Simulation summary

At the r²SCAN level, Y₆As₃P₂Te (C2/m, #12) shows an electronic density of states N(EF) with SO coupling of 0.17 per eV per atom.
At the GGA-PBEsol level, CsYCdCl₆ (P312, #149) shows a lowest zone-centre optic mode frequency (negative when imaginary) of 37.79 1/cm, a direction-averaged optical dielectric constant of 2.716, a zero-frequency electronic refractive index (directional average) of 1.648 and a birefringence (ne − no) of -0.097.
At the r2SCAN with HSE06 band edges level, interstitial O in CaIn2O4 (Fd-3m) (in the growth that favours it most) shows an E_form at the VBM (q = +1) of 1.22 eV, an E_form at the VBM (q = 0) of 2.11 eV, an E_form at the VBM (q = -1) of 4.93 eV and an E_form at the VBM (q = -2) of 7.87 eV.
At the r2SCAN+rVV10 level, Ni₂SbSe₂ (P6₃/mmc, #194) shows a n(Se 4p) per atom summed over filled states of 4.4 and an EF-referenced center of mass of the occupied Se 4p partial DOS of -3.36 eV.
According to HSE06, A15 V₃Sn (Pm3̄n, #223) (-1% [110] uniaxial strain) has a lowest zone-centre optic mode frequency (negative when imaginary) of 87.67 1/cm.
According to r²SCAN, a (100)-oriented surface of Sc₃Se₄ (I4/mmm, #139) has a surface energy of 0.42 J m⁻².
According to PBEsol+U, Rb₂CrF₅ (P4/mmm, #123) ((001) plane strained biaxially by +4.5%) has a net magnetization of 0.00 μ_B/atom.
According to r2SCAN+rVV10, AcPtI (P3̄m1, #164) has an in-plane (ab) electron effective mass of 0.73 m0 and an electron mass parallel to the c-axis of 2.3 m0.
At the r2SCAN + spin-orbit coupling level, p-type carriers in Rb₃TlO₃ (P2₁/c, #14) (remark: The holes are so heavy that they may hop rather than move in bands, which the calculation assumes) shows a thermopower at 300 K for a doping level of 1e+18 cm⁻³ of 781 uV/K, a thermopower at 300 K for a doping level of 1e+19 cm⁻³ of 583 uV/K, a thermopower at 300 K for a doping level of 1e+20 cm⁻³ of 384 uV/K and a thermopower at 300 K for a doping level of 1e+21 cm⁻³ of 184 uV/K.
According to rVV10, Ge₂NiF₆ (P3̄, #147) has a formation energy of -2.03 eV/atom.
According to r²SCAN, Sr₄MgAg₃ (Pmm2, #25) (remark: metallic, and in good metals electrons carry most of the heat) has a bulk modulus divided by modulus of rigidity of 2.19, a vl of 3.14 km s⁻¹, a shear sound velocity of 1.67 km s⁻¹, a Debye velocity of 1.87 km s⁻¹, a Debye temperature TD of 172 K and a κ_min of 0.35 W/(m·K).
According to r2SCAN+rVV10, TlCaCl₃ (thallium calcium chloride) (Cmcm, #63) has an energy above hull (E_hull) of 0.0 meV atom⁻¹, a cohesive energy per atom of 3.89 eV/atom, a ρ_calc of 4.22 g cm⁻³ and a formation energy per atom including spin-orbit coupling of -2.154 eV/atom. When TlCaCl3 (phase not stated) is measured, the density is 3.77 g/cm³.
At the r²SCAN level, Na₅Co₂S₅ (I4mm, #107) shows a G-modulus of 14.7 GPa, a modulus of elasticity of 38.3 GPa, a Poisson ratio of 0.30, a ρ_calc of 2.63 g cm⁻³, an inverse volume compressibility of 31.8 GPa and a universal anisotropy index A^U of 0.29.
According to GGA-PBEsol, ZnLuAlTe4 (I-4) has an electron band mass of 0.41 m0.
According to r2SCAN+rVV10, Rb2AgMnS4 (Fddd) has an energy above hull (E_hull) of 95 meV atom⁻¹, a cohesive energy per atom of 3.41 eV/atom and a ρ_calc of 3.57 g cm⁻³.
At the r2SCAN+rVV10 shifted to the HSE06 gap level, C₁₂H₁₄N₂O₃S (P1̄, #2) shows a n (λ = 589 nm, E at 19° to a) of 1.58, a refractive index at 31° from [001] at a wavelength of 589 nm of 1.91 and a 589 nm refractive index along an indicatrix axis inclined at 14° to b of 1.98.
According to r2SCAN+U+rVV10, YCrBr₆ (C2, #5) has a Vzz at the Y nucleus of 2.38 ×10²¹ V/m², an asymmetry parameter η of the Y EFG tensor of 0.33, a Vzz at the Cr nucleus of -0.54 ×10²¹ V/m², an asymmetry parameter η of the Cr EFG tensor of 0.46, a magnitude of CQ(Cr) of 1.94 MHz and a highest nuclear quadrupole resonance frequency of chromium of 1.00 MHz.
According to AM05, Zn6In2N (Fm-3m) has a volume of 15.5 Å3/atom.
According to r2SCAN+rVV10, Hg₃CdSe₄ (Pmn2₁, #31) has a bulk modulus of 52 GPa.
At the MS0 level, Ta₂NbC₂Si (I4mm, #107) shows a volume of 14.0 Å3/atom.
According to r²SCAN, Mg₂Ni₃Rh (R3̄m, #166) has a Vzz at the Mg nucleus of 0.59 ×10²¹ V/m², an asymmetry parameter η of the Mg EFG tensor of 0.00, a magnitude of CQ(Mg) of 2.84 MHz, a highest nuclear quadrupole resonance frequency of magnesium of 0.852 MHz, a Vzz at the Ni nucleus of -1.09 ×10²¹ V/m² and an asymmetry parameter η of the Ni EFG tensor of 0.99.
According to r2SCAN+rVV10, C₁₁H₁₃Br₂N₃Ni (P1̄, #2) has a n(C 2p) per atom summed over filled states of 2.8, a band center ε_2p − E_VBM of occupied C states of -5.20 eV, a n(Br 4p) per atom summed over filled states of 5.6 and a band center ε_4p − E_VBM of occupied Br states of -1.50 eV.
According to r²SCAN, Sr3AuAl3Ge2 (P-62m) has a mean Bader basin volume V_Bader of Sr of 18.5 Å3, a mean Bader basin volume V_Bader of Au of 35.2 Å3, a mean Bader basin volume V_Bader of Al of 17.6 Å3 and a mean Bader basin volume V_Bader of Ge of 33.4 Å3.
At the r²SCAN level, the (001) surface of Ga4SnO8 (C2/m) (ending in O over Ga) shows a surface energy of 1.17 J m⁻².
According to PET-OMAD-S (machine-learned potential), InSbS₄ (C2/m, #12) has a formation energy of -0.30 eV/atom.
At the r²SCAN level, FeCoAl2 (P4/mmm) shows a density of states at the Fermi level of 0.26 per eV per atom.
According to HSE06 + spin-orbit coupling, p-type carriers in LaAl(BO₃)₂ (R3̄, #148) has a thermopower at 900 K for a doping level of 1e+18 cm⁻³ of 881 uV/K, a thermopower at 900 K for a doping level of 1e+19 cm⁻³ of 683 uV/K, a thermopower at 900 K for a doping level of 1e+20 cm⁻³ of 484 uV/K and a thermopower at 900 K for a doping level of 1e+21 cm⁻³ of 286 uV/K.
At the HSE06 + spin-orbit coupling level, free carriers (electrons) in Cu₂GaBSe₄ (I4̄, #82) shows a thermopower at 300 K for a doping level of 1e+18 cm⁻³ of -258 uV/K, a thermopower at 300 K for a doping level of 1e+19 cm⁻³ of -98 uV/K and a thermopower at 300 K for a doping level of 1e+20 cm⁻³ of -59 uV/K.
According to r²SCAN, Sr₂Fe₂OSe₂F₂ (I4/mmm, #139) has a net magnetization of 0.00 μ_B/atom.
According to r²SCAN, a (010)-oriented surface of Lu₂Cu(SO₄)₂(TeO₃)₂ (P1̄, #2) (terminated by O over 2 O) has a surface energy of 0.40 J m⁻².
At the r2SCAN+U level, Li2Fe(SO4)2 (P21/c) shows a √⟨u_a²⟩ of Li at 298 K of 0.127 Å, an rms vibrational amplitude of Li in the b direction at 298 K of 0.112 Å, a root mean square atomic displacement (Li, ∥ c, 298 K) of 0.124 Å, a √⟨u_a²⟩ of Fe at 298 K of 0.091 Å, an rms vibrational amplitude of Fe in the b direction at 298 K of 0.084 Å and a root mean square atomic displacement (Fe, ∥ c, 298 K) of 0.093 Å.
At the r2SCAN+rVV10 level, Ba₆Rh₂Cu (C2/m, #12) shows a Vzz at the Rh nucleus of -2.52 ×10²¹ V/m², an asymmetry parameter η of the Rh EFG tensor of 0.55, a Vzz at the Cu nucleus of -1.81 ×10²¹ V/m², an asymmetry parameter η of the Cu EFG tensor of 0.82, a magnitude of CQ(Cu) of 9.65 MHz and a highest nuclear quadrupole resonance frequency of copper of 5.34 MHz.